Computed values

With MACE-MPA-0 (machine-learned potential), we obtain for triclinic GeHfO8Si2 (P1, No. 1) a volume of the unit cell of 245.4 Å³ and a number of atoms in the cell of 24. Calculations on Ta3Fe2Si (C2/m) with DFT-r2SCAN yield a volume of the unit cell of 2256 Å³ and a number of formula units Z of 26. Calculations on tetragonal LaN2 (I4/mmm, No. 139) with DFT-r2SCAN yield a volume of the unit cell of 86.76 Å³, a number of formula units Z of 2 and a volume per atom of 14.46 Å³. Calculations on Ti3Si4 (Cmcm) with DFT-r2SCAN yield a volume of the unit cell (28 atoms) of 409.6 Å³. With DFT-r2SCAN, we obtain for trigonal F6PuRb2 (P-3m1, No. 164) a volume of the unit cell (Z = 1) of 165.1 Å³. Calculations on AgAuSSe (R3m) with PET-OMat-S (machine-learned potential) yield a volume of the unit cell (hexagonal axes) of 295.8 Å³, a number of formula units Z of 3 and a volume per atom of 24.65 Å³. Calculations on orthorhombic LiNb2O5 (Cmmm, No. 65) with DFT-HSE06 yield a volume of the unit cell of 201.4 Å³ and a number of formula units Z of 2. Calculations on rhombohedral BiFe2O6Sc (R3, No. 146) with PBE+U yield a volume of the unit cell (hexagonal axes) of 360.0 Å³, a number of formula units Z of 3 and a volume per atom of 12.00 Å³. With MACE-MPA-0 (machine-learned potential), we obtain for tetragonal Bi2GaIn (P-4m2, No. 115) a volume of the unit cell (4 atoms) of 118.9 Å³ and a volume per atom of 29.71 Å³. Calculations on trigonal Hg2Mg2S3Se (P3m1, No. 156) with PBEsol+D3 yield a volume of the unit cell (8 atoms) of 193.3 Å³. With r2SCAN+rVV10, we obtain for tetragonal Au4MnSe4 (I-42m, No. 121) a volume of the unit cell (Z = 2) of 418.5 Å³. Calculations on rhombohedral CHg4Sc3 (R-3, No. 148) with DFT-r2SCAN yield a volume of the unit cell (hexagonal axes, Z = 6) of 1001 Å³.